Calculated properties

DFT (r2SCAN) gives LiNCO (space group R3̄) a volume of the conventional unit cell (hexagonal axes) of 931.4 Å³, a number of atoms in the cell of 72 and a volume per atom of 12.94 Å³.

hybrid DFT (HSE06) gives AgMg₂GaSe₄ (space group Pmn2₁) a volume of the conventional unit cell (16 atoms) of 413.4 Å³.

DFT (PBEsol) predicts that Na2LiTlF6 (space group Fm-3m) has a volume of the conventional unit cell (Z = 4) of 553.4 Å³ and a volume per atom of 13.83 Å³.

rev-vdW-DF2 gives CS2 (space group P42/mnm) a volume of the conventional unit cell of 159.7 Å³ and a number of formula units Z of 2.

MACE-MPA-0 (machine-learned potential) predicts that SrRhGa (space group P4/nmm) has a volume of the conventional unit cell of 148.0 Å³ and a number of formula units Z of 2.

DFT (r2SCAN) gives ZrNb₃Fe₈ (space group P4̄m2) a volume of the conventional unit cell (Z = 1) of 167.9 Å³ and a volume per atom of 13.99 Å³.

DFT (r2SCAN) predicts that CuGaOTe (space group P4/nmm) has a volume of the conventional unit cell of 134.1 Å³ and a number of atoms in the cell of 8.

DFT (PBEsol) gives AlP₃N₄ (space group P4̄3m) a volume of the conventional unit cell of 89.95 Å³ and a number of formula units Z of 1.

HSE06+D3(BJ) predicts that TiWS₃Se (space group R3m) has a volume of the conventional unit cell (hexagonal axes) of 320.5 Å³, a number of atoms in the cell of 18 and a volume per atom of 17.81 Å³.

r²SCAN+SOC gives NbB3 (space group R-3m) a volume of the conventional unit cell (hexagonal axes, 24 atoms) of 238.1 Å³.

DFT (r2SCAN) predicts that lead(II) metasilicate (space group R3m) has a volume of the conventional unit cell (hexagonal axes) of 809.5 Å³, a number of atoms in the cell of 45 and a volume per atom of 17.99 Å³.

DFT (PBEsol) predicts that Ag₂SeS₃ (space group Cc) has a volume of the conventional unit cell (24 atoms) of 509.9 Å³.

r²SCAN+U predicts that Cr2MoO6 (space group Pbcn) has a volume of the conventional unit cell of 366.1 Å³, a number of formula units Z of 4 and a volume per atom of 10.17 Å³.

PBE+D3 predicts that rock-salt strontium monosulfide has a volume of the conventional unit cell of 217.2 Å³ and a number of formula units Z of 4.

r²SCAN+rVV10 predicts that Ba2Sr3CaTe6 (space group C2/m) has a volume of the conventional unit cell of 919.0 Å³ and a number of formula units Z of 2.

DFT (PBEsol) predicts that Nb₂CN (space group Imma) has a volume of the conventional unit cell of 345.1 Å³, a number of atoms in the cell of 32 and a volume per atom of 10.79 Å³.